{"formula": "Nb8Au", "sg": "I4/mmm", "xc": "DFT-r2SCAN", "bulk modulus [GPa]": 182}